r2SCAN gives Ca2O8SnTi2 in No. 12 a unit cell volume of 335.1 Å³ and a number of formula units Z of 2.
rev-vdW-DF2 predicts that Ag2TeO3 in Pma2 has a volume of the unit cell of 179.0 Å³ and a number of formula units Z of 2.
LDA gives ditungsten boride in No. 140 a unit cell volume (12 atoms) of 142.6 Å³ and a volume per atom of 11.89 Å³.
PBE gives WAl5 in P6322 a unit cell volume (12 atoms) of 185.6 Å³.
r2SCAN gives FeCo3Al2 in P4/mmm a volume of the unit cell (6 atoms) of 68.52 Å³.
r2SCAN predicts that magnesium nitride chloride in No. 166 has a unit cell volume (hexagonal axes) of 168.2 Å³, a number of formula units Z of 3 and a volume per atom of 14.02 Å³.
r2SCAN gives C14 Cr2Ta a unit cell volume (12 atoms) of 164.2 Å³.
optB88-vdW predicts that zinc oxide has a unit cell volume of 48.34 Å³ and a number of formula units Z of 2.